Simulation summary

r2SCAN predicts that calcium hafnium zirconium oxide (Ca₂HfZrO₆) (space group P2₁/c) has an isochoric molar heat capacity at 50 K of 28 J/(mol K), an isochoric molar heat capacity at 100 K of 86 J/(mol K), an isochoric molar heat capacity at 200 K of 163 J/(mol K), an isochoric molar heat capacity at 298 K of 200 J/(mol K), an isochoric molar heat capacity at 600 K of 234 J/(mol K) and an isochoric molar heat capacity at 1000 K of 244 J/(mol K).

r2SCAN gives scandium lead carbide (Sc₃PbC) (space group Pm3̄m) an isochoric molar heat capacity at 50 K of 26.0 J/(mol K), an isochoric molar heat capacity at 100 K of 60.5 J/(mol K), an isochoric molar heat capacity at 200 K of 95.0 J/(mol K), an isochoric molar heat capacity at 298 K of 108.5 J/(mol K), an isochoric molar heat capacity at 600 K of 120.0 J/(mol K) and an isochoric molar heat capacity at 1000 K of 123.0 J/(mol K).